DFT results

| compound | symmetry | functional | result |
|---|---|---|---|
| HfTiNbWN4 | P2/m | PBE | cell volume 85.40 Å³; number of atoms in the cell 8 |
| chalcopyrite CuBSe2 | I-42d | HSE06 | cell volume (Z = 4) 271.5 Å³ |
| SrCaPd2Ga4Si2 | C2 | PBEsol | cell volume (20 atoms) 367.7 Å³ |
| InCu3O2 | R-3m | MACE-MPA-0 (machine-learned potential) | cell volume (hexagonal axes) 287.8 Å³; number of atoms in the cell 18 |
| Ni2CuAl4 | R-3m | r²SCAN | cell volume (hexagonal axes, Z = 3) 279.5 Å³ |
| Cs2La2Te3 | R-3m | vdW-DF-cx | cell volume (hexagonal axes, Z = 3) 959.1 Å³ |
| HfPtSi | F-43m | PET-OMAD-S (machine-learned potential) | cell volume 220.4 Å³; number of formula units Z 4 |
| In2AlAs3 | I-4m2 | r²SCAN | cell volume (Z = 2) 317.5 Å³ |